Calculated properties

formula & method & remark & result \\
\hline
Ge–45% Si alloy with aluminum doping of 10^17.8 cm⁻³, grown at 600 °C under a hydrogen partial pressure of 10^−1 bar and post-annealed at 300 °C & VASP (PBEsol with hybrid band edges) & an upper limit & log10 of the compensating charge density in e/cm³ 12 \\
silicon doped with 10^15 boron atoms/cm³ and 10^19.2 carbon atoms/cm³ at a growth temperature of 850 °C & VASP (PBEsol with hybrid band edges) & an upper limit & log10 of the compensating charge density in e/cm³ 12 \\
GaAs, doped with 10^16.87 cm⁻³ Hg, grown at 930 °C with anion share 0 and 10^−2 bar of hydrogen, annealed at 500 °C & VASP (PBEsol) & - & log10 of the compensating charge density in e/cm³ 13.51; solute supersaturation Δμ -0.273 eV \\
MoS2, doped with 10^19.78 cm⁻³ Nb, grown at 400 °C with anion share 0.3 & HSE06 defect energies with mass action & an upper limit & log10 of the compensating charge density in e/cm³ 12 \\
crystal of GaSb grown at anion share 0.6 and a temperature of 400 °C, with zinc doping of 10^18.8 per cm³ & our DFT code (r2SCAN) & an upper limit & log10 of the compensating charge density in e/cm³ 12 \\
BAs–BP alloy (25% BP) doped with Ge to 10^16.7 cm⁻³, grown at 825 °C, anion share 0 and a hydrogen partial pressure of 10^0 bar, with a post-growth anneal at 600 °C & our DFT code (r2SCAN) & an upper limit & log10 of the compensating charge density in e/cm³ 12 \\
gallium-doped silicon with a dopant concentration of 10^18 cm⁻³, grown at 700 °C under a hydrogen partial pressure of 10^−2.5 bar and subsequently annealed at 400 °C & VASP (PBEsol with hybrid band edges) & an upper limit & log10 of the compensating charge density in e/cm³ 12 \\
GaSe, doped with 10^17.3 cm⁻³ Mg and 10^19.5 cm⁻³ Te, grown at 900 °C with anion share 0.85 & VASP (PBEsol) & - & log10 of the compensating charge density in e/cm³ 17.28 \\
crystal of GeO$_{2}$ grown at anion share 1 and a temperature of 700 °C, with aluminum doping of 10^15.5 per cm³ & VASP (PBEsol) & an upper limit & log10 of the compensating charge density in e/cm³ 12 \\
BAs–BP alloy (10% BP) doped with Be to 10^19.2 cm⁻³, grown at 725 °C, anion share 1 and a hydrogen partial pressure of 10^−3.5 bar, with a post-growth anneal at 575 °C & VASP (PBEsol with hybrid band edges) & an upper limit & log10 of the compensating charge density in e/cm³ 12 \\
MoSe2, doped with 10^20.3 cm⁻³ Nb, grown at 950 °C with anion share 0.7 & VASP (PBEsol with hybrid band edges) & an upper limit & log10 of the compensating charge density in e/cm³ 12 \\
gallium-doped germanium grown at 700 °C with a dopant concentration of 10^20 cm⁻³ & VASP (PBEsol) & an upper limit & log10 of the compensating charge density in e/cm³ 12 \\